First-principles data

formula	space group	system	functional	result
In2Nd2BaO7	P42/mnm, no. 136	-	r2SCAN	phonon contribution to the entropy (T = 50 K) 26 J/(mol K); phonon contribution to the entropy (T = 100 K) 89 J/(mol K); phonon contribution to the entropy (T = 200 K) 209 J/(mol K); phonon contribution to the entropy (T = 298 K) 302 J/(mol K); phonon contribution to the entropy (T = 600 K) 493 J/(mol K); phonon contribution to the entropy (T = 1000 K) 641 J/(mol K)
YPdAu4	R3m	-	r2SCAN	convex hull distance ΔE_hull 13 meV atom⁻¹; cohesion energy 4.21 eV per atom; electronic DOS g(E_F) 0.48 per eV per atom; γ_band 6.84 mJ/(mol K²); density 14.36 g cm⁻³; formation energy with SOC -0.571 eV per atom
NiAu2(NH3)2(CN)4	C2/c, no. 15	-	r2SCAN+rVV10	constant-volume heat capacity at 50 K 76 J/(mol K); constant-volume heat capacity at 100 K 146 J/(mol K); constant-volume heat capacity at 200 K 239 J/(mol K); constant-volume heat capacity at 298 K 285 J/(mol K); constant-volume heat capacity at 600 K 348 J/(mol K); constant-volume heat capacity at 1000 K 391 J/(mol K)
Zn3Au2Ag	Cmmm, no. 65	-	r2SCAN	convex hull distance ΔE_hull 11 meV atom⁻¹; cohesion energy 2.53 eV per atom; electronic DOS g(E_F) 0.22 per eV per atom; γ_band 3.06 mJ/(mol K²); density 12.39 g cm⁻³; formation energy with SOC -0.178 eV per atom
V23C6	Fm-3m, no. 225	-	r2SCAN	convex hull distance ΔE_hull 17 meV atom⁻¹; cohesion energy 5.62 eV per atom; electronic DOS g(E_F) 0.81 per eV per atom; γ_band 55.4 mJ/(mol K²); density 6.28 g cm⁻³
In2Ba4Se2S5	P4/mbm, no. 127	-	r2SCAN+rVV10	constant-volume heat capacity at 50 K 131 J/(mol K); constant-volume heat capacity at 100 K 228 J/(mol K); constant-volume heat capacity at 200 K 290 J/(mol K); constant-volume heat capacity at 298 K 308 J/(mol K); constant-volume heat capacity at 600 K 320 J/(mol K); constant-volume heat capacity at 1000 K 322 J/(mol K)
CuSc3N	Cmcm, no. 63	-	r2SCAN	convex hull distance ΔE_hull 67 meV atom⁻¹; cohesion energy 5.09 eV per atom; electronic DOS g(E_F) 0.49 per eV per atom; γ_band 5.80 mJ/(mol K²); density 4.32 g cm⁻³
In2PtY8	C2/m, no. 12	-	r2SCAN	convex hull distance ΔE_hull 88 meV atom⁻¹; cohesion energy 4.42 eV per atom; electronic DOS g(E_F) 0.86 per eV per atom; γ_band 22.3 mJ/(mol K²); density 5.96 g cm⁻³; formation energy with SOC -0.473 eV per atom
V2SrO4	P21/c, no. 14	element: Sr	a learned potential, harmonic, at constant volume, without any electrons' part, on a structure that the potential relaxed and DFT didn't	harmonic heat capacity at 298 K by a learned potential 135.1 J/(mol K)
Sn2PtLa	Immm, no. 71	-	r2SCAN	convex hull distance ΔE_hull 0.0 meV atom⁻¹; cohesion energy 4.98 eV per atom; electronic DOS g(E_F) 0.38 per eV per atom; γ_band 3.56 mJ/(mol K²); density 9.51 g cm⁻³; formation energy with SOC -0.939 eV per atom
Mn2Fr3Br8	R-3m, no. 166	-	r2SCAN+U+rVV10	convex hull distance ΔE_hull 82 meV atom⁻¹; electronic DOS g(E_F) 0.61 per eV per atom; γ_band 18.8 mJ/(mol K²); density 4.74 g cm⁻³; formation energy with SOC -1.483 eV per atom
NdBO3	Pnma	-	r2SCAN, quasi-harmonic to first order, at constant pressure, with the electrons' part, if any	heat capacity at constant pressure at 300 K (r2SCAN) 84.5 J/(mol K)
Sb-alloyed Ni3In (Sb site fraction 2/6 on the In sublattice)	-	-	r2SCAN	ΔV/V on formation from the elements -15.7 %; formation enthalpy -0.0802 eV/atom; formation energy relative to competing phases 0.036 eV/atom
Cu2Mg5Ca	Immm, no. 71	-	r2SCAN	convex hull distance ΔE_hull 64 meV atom⁻¹; cohesion energy 2.35 eV per atom; electronic DOS g(E_F) 0.45 per eV per atom; γ_band 8.48 mJ/(mol K²); density 2.78 g cm⁻³
Ni20Sc3B6	Fm-3m, no. 225	-	r2SCAN	convex hull distance ΔE_hull 0.0 meV atom⁻¹; cohesion energy 5.34 eV per atom; electronic DOS g(E_F) 0.56 per eV per atom; γ_band 38.3 mJ/(mol K²); density 7.79 g cm⁻³
Mn2PbRbI8	P-3, no. 147	-	r2SCAN+U+rVV10	convex hull distance ΔE_hull 106 meV atom⁻¹; electronic DOS g(E_F) 0.47 per eV per atom; γ_band 13.2 mJ/(mol K²); density 4.71 g cm⁻³; formation energy with SOC -0.777 eV per atom